formula; space group; method; volume of the unit cell (Z = 2) [Å³]; volume per atom [Å³]
SnPb₂S₃; No. 59; r2SCAN meta-GGA; 319.3; 26.60